Computed values

Task: estimate the MACE-MPA-0 (machine-learned potential) result for CaYPdAg in F-43m.
Answer: lowest zone-center optical phonon frequency (negative if imaginary) 54.31 cm⁻¹

Task: estimate the DFT (r2SCAN) result for Hf2ON2 in I4/mmm.
Answer: thermal expansion coefficient along the a axis at 300 K 2.8 ×10⁻⁶ K⁻¹, thermal expansion coefficient along the b axis at 300 K 2.8 ×10⁻⁶ K⁻¹ and c-axis CTE at 300 K -2.9 ×10⁻⁶ K⁻¹

Q: What does r²SCAN+U+rVV10 give for Cs3Fe2Br9 in P63/mmc?
A: The formation energy per atom is -1.3 eV atom⁻¹.

Task: estimate the HSE06 + spin-orbit coupling result for the In₀.₄₃₇₅Al₀.₄₃₇₅Ga₀.₁₂₅As/AlSb₀.₅P₀.₅ heterojunction on a (001) InP substrate.
Answer: VBO (first layer relative to the second layer) -0.097 eV, calculated bandgap of the first layer 1.293 eV and calculated bandgap of the second layer 1.387 eV

Task: estimate the r²SCAN+rVV10 result for Bi₃Se₂S₂(2 0 -1) in C2/m (top layer BiSe, then S).
Answer: outward relaxation of surface Bi atoms relative to the slab center -0.02 Å and outward relaxation of surface Se atoms relative to the slab center 0.17 Å

Task: estimate the r²SCAN+rVV10 result for CsAlPo₂ in C2/c.
Answer: E_hull 0.0 meV atom⁻¹, cohesive energy 3.12 eV atom⁻¹, crystal density 5.70 g/cm3 and formation energy per atom including spin-orbit coupling -0.667 eV atom⁻¹

Q: What does DFT (r2SCAN) give for Fe₆CoRh₂(1 0 5) in I4/mmm?
A: The work function is 4.3 eV.

Q: What does DFT (r2SCAN) give for Co₁₄AgRh in Cm?
A: The net magnetic moment μ is 1.6 Bohr magnetons per atom.